First-principles data

We ran r2SCAN and r2SCAN+rVV10 on hexagonal InS (space group No. 187) (remark: signs depend on the cell's orientation) and found that its electrons' part of the Pockels coefficient (r22) is 2.55 pm/V. When tetragonal Hg2CdZnS4 (space group No. 121) is calculated with r2SCAN (remark: signs depend on the cell's orientation), the electrons' part of the Pockels coefficient (r41) is 3.74 pm/V and the electrons' part of the Pockels coefficient (r63) is 3.65 pm/V. When cubic Li2CuSb (space group No. 216) is calculated with r2SCAN (remark: signs depend on the cell's orientation), the electrons' part of the Pockels coefficient (r41) is -2.60 pm/V. We ran r2SCAN on BaSrY4O8 (space group Pmc21) (remark: signs depend on the cell's orientation) and found that its electrons' part of the Pockels coefficient (r33) is -0.04 pm/V, its electrons' part of the Pockels coefficient (r23) is 0.02 pm/V, its electrons' part of the Pockels coefficient (r13) is 0.01 pm/V, its electrons' part of the Pockels coefficient (r51) is 0.01 pm/V and its electrons' part of the Pockels coefficient (r42) is 0.02 pm/V. We ran r2SCAN on PON (space group I212121) (remark: signs depend on the cell's orientation) and found that its electrons' part of the Pockels coefficient (r52) is 1.16 pm/V, its electrons' part of the Pockels coefficient (r63) is 1.05 pm/V and its electrons' part of the Pockels coefficient (r41) is 0.99 pm/V. We ran r2SCAN on tetragonal Cu2MgTiSe4 (space group No. 121) (remark: signs depend on the cell's orientation) and found that its electrons' part of the Pockels coefficient (r63) is 4.71 pm/V and its electrons' part of the Pockels coefficient (r41) is 3.75 pm/V. When triclinic CeHf7O16 (space group No. 1) is calculated with r2SCAN (remark: signs depend on the cell's orientation), the electrons' part of the Pockels coefficient (r32) is -0.62 pm/V, the electrons' part of the Pockels coefficient (r31) is -0.51 pm/V, the electrons' part of the Pockels coefficient (r61) is 0.81 pm/V, the electrons' part of the Pockels coefficient (r12) is 0.84 pm/V, the electrons' part of the Pockels coefficient (r62) is 0.47 pm/V and the electrons' part of the Pockels coefficient (r43) is -0.61 pm/V. When rhombohedral CaGa2Sb2O7 (space group No. 155) is calculated with r2SCAN (remark: signs depend on the cell's orientation), the electrons' part of the Pockels coefficient (r11) is 0.91 pm/V and the electrons' part of the Pockels coefficient (r41) is 0.00 pm/V.